Calculated properties

crystal	space group	case	functional	empty surface states below conduction bottom [eV]	tensile surface stress averaged over directions [N/m]
VO	Pmmn, #59	(101) surface plane, VO-terminated, with VO beneath	r2SCAN+U	1.45	2.3
Ca3AsN	Pm-3m	(100) surface, ending in half a plane of Ca2N over CaAs	r2SCAN	0.49	1.0